DFT results

r²SCAN gives tetragonal CuBa2O4 [I4/mmm] a vib. entropy (50 K) of 14.0 J/(mol K), a vib. entropy (100 K) of 50.4 J/(mol K), a vib. entropy (200 K) of 123.9 J/(mol K), a vib. entropy (298 K) of 181.3 J/(mol K), a vib. entropy (600 K) of 294.0 J/(mol K) and a vib. entropy (1000 K) of 381.5 J/(mol K).

PBEsol+DMFT predicts that orthorhombic Pb2Sn2Ni [Immm] has an electronic specific-heat coefficient γ of 7.200 mJ/(mol K²).

r²SCAN predicts that cubic ZnAuHfMg [F-43m] has a hull distance of 44 meV per atom, a cohesive energy of 3.64 eV atom⁻¹, a total density of states (TDOS) at EF of 0.36 per eV per atom, a bare linear specific-heat coefficient γb of 3.40 mJ/(mol K²), a mass per unit volume of 10.88 g/cm^3 and a ΔEf with SOC of -0.424 eV atom⁻¹.

r²SCAN gives EuCu9Sn4 [I4/mcm] a hull distance of 0.0 meV per atom, a cohesive energy of 3.74 eV atom⁻¹, a total density of states (TDOS) at EF of 0.23 per eV per atom, a bare linear specific-heat coefficient γb of 7.4 mJ/(mol K²), a mass per unit volume of 8.73 g/cm^3 and a ΔEf with SOC of -0.153 eV atom⁻¹.

r²SCAN gives monoclinic Al5Fe6Ta [P2/m] a hull distance of 72 meV per atom, a cohesive energy of 4.69 eV atom⁻¹, a total density of states (TDOS) at EF of 0.51 per eV per atom, a bare linear specific-heat coefficient γb of 14.5 mJ/(mol K²), a mass per unit volume of 7.16 g/cm^3 and a ΔEf with SOC of -0.195 eV atom⁻¹.

PBEsol+DMFT predicts that monoclinic BiNi2SbAs2 [P21] has an electronic specific-heat coefficient γ of 5.160 mJ/(mol K²).

r²SCAN gives monoclinic Pt4Ir2Rh3 [C2/m] a hull distance of 38 meV per atom, a cohesive energy of 5.92 eV atom⁻¹, a total density of states (TDOS) at EF of 1.46 per eV per atom, a bare linear specific-heat coefficient γb of 30.87 mJ/(mol K²), a mass per unit volume of 18.72 g/cm^3 and a ΔEf with SOC of -0.004 eV atom⁻¹.

r²SCAN gives orthorhombic IrMg2Y [Cmcm] a hull distance of 25 meV per atom, a cohesive energy of 4.18 eV atom⁻¹, a total density of states (TDOS) at EF of 0.56 per eV per atom, a bare linear specific-heat coefficient γb of 5.28 mJ/(mol K²), a mass per unit volume of 6.40 g/cm^3 and a ΔEf with SOC of -0.497 eV atom⁻¹.

PBEsol+DMFT gives a (1 0 1)-oriented surface of tetragonal Fe2GdB2 [I4/mmm] (10.0 Å film) an electronic specific-heat coefficient γ of 19.030 mJ/(mol K²).

r²SCAN gives tetragonal PtPd5Sr8 [I-4] a hull distance of 48 meV per atom, a cohesive energy of 3.45 eV atom⁻¹, a total density of states (TDOS) at EF of 0.38 per eV per atom, a bare linear specific-heat coefficient γb of 12.5 mJ/(mol K²), a mass per unit volume of 5.82 g/cm^3 and a ΔEf with SOC of -0.541 eV atom⁻¹.

r2SCAN+rVV10 predicts that trigonal AgSb4Se7 [P-3m1] has a hull distance of 8 meV per atom, a cohesive energy of 3.02 eV atom⁻¹, a total density of states (TDOS) at EF of 0.30 per eV per atom, a bare linear specific-heat coefficient γb of 8.5 mJ/(mol K²), a mass per unit volume of 6.15 g/cm^3 and a ΔEf with SOC of -0.243 eV atom⁻¹.

PBEsol+DMFT predicts that a (100) thin film of CuRh2W (about 8 Å thick ({110} on the underlying tetragonal axes), with Co for the outermost Cu) has an electronic specific-heat coefficient γ of 18.572 mJ/(mol K²).

r²SCAN predicts that orthorhombic Sn2Pd5Rh [Pbam] has a hull distance of 43 meV per atom, a cohesive energy of 4.48 eV atom⁻¹, a total density of states (TDOS) at EF of 0.74 per eV per atom, a bare linear specific-heat coefficient γb of 14.00 mJ/(mol K²), a mass per unit volume of 11.41 g/cm^3 and a ΔEf with SOC of -0.419 eV atom⁻¹.

PBEsol+DMFT predicts that trigonal VHf2CN2 [P3m1] has an electronic specific-heat coefficient γ of 7.050 mJ/(mol K²).

r²SCAN predicts that tetragonal Zn5AgNi4 [P4/mmm] has a hull distance of 12 meV per atom, a cohesive energy of 3.09 eV atom⁻¹, a total density of states (TDOS) at EF of 0.32 per eV per atom, a bare linear specific-heat coefficient γb of 7.5 mJ/(mol K²) and a mass per unit volume of 8.99 g/cm^3.

r²SCAN gives tetragonal AuZr [P4/nmm] a hull distance of 0.0 meV per atom, a cohesive energy of 5.16 eV atom⁻¹, a total density of states (TDOS) at EF of 0.52 per eV per atom, a bare linear specific-heat coefficient γb of 2.44 mJ/(mol K²), a mass per unit volume of 12.01 g/cm^3 and a ΔEf with SOC of -0.621 eV atom⁻¹.